## 3R-MoTe₂ (space group No. 160)
optB88-vdW results
unit-cell volume (hexagonal axes): 245.2 Å³
number of atoms in the cell: 9
volume per atom: 27.24 Å³

## orthorhombic LiHSe (space group No. 40)
DFT (r2SCAN) results
unit cell volume (Z = 4): 220.2 Å³
volume per atom: 18.35 Å³

## In2TeS4 (space group I4/m)
DFT (r2SCAN) results
unit cell volume: 374.2 Å³
number of formula units Z: 2
volume per atom: 26.73 Å³

## monoclinic Ga₃PNSb (space group No. 8)
DFT-PBEsol results
unit cell volume (24 atoms): 463.4 Å³
volume per atom: 19.31 Å³

## hexagonal Ba-Rh-Zn compound BaRh₃Zn₂ (space group No. 191)
PET-OMat-S (machine-learned potential) results
unit-cell volume: 112.0 Å³
number of atoms in the cell: 6

## HfNbPd (space group P4/nmm)
DFT (r2SCAN) results
unit cell volume: 108.5 Å³
number of atoms in the cell: 6

## monoclinic In₈Te₂Se₃S₃ (space group No. 8)
r2SCAN+D3(BJ) results
volume of the unit cell (32 atoms): 961.4 Å³

## PbGe2S3 (space group Cmc21)
vdW-DF3-opt2 results
volume of the unit cell (Z = 4): 548.2 Å³

## rhombohedral BiCsSe₂ (bismuth cesium selenide) (space group No. 166)
DFT (r2SCAN) results
volume of the unit cell (hexagonal axes, 12 atoms): 411.5 Å³

## Ni2GaAl (space group P4/mmm)
DFT-PBEsol results
volume of the conventional unit cell: 47.14 Å³
number of formula units Z: 1
volume per atom: 11.78 Å³

## tetragonal CuHgInTe₃ (copper mercury indium telluride) (space group No. 122)
r2SCAN+rVV10 results
volume of the unit cell: 1506 Å³
number of formula units Z: 8

## YGe3 (space group Pm-3m)
TM results
unit-cell volume (Z = 1): 75.96 Å³
volume per atom: 18.99 Å³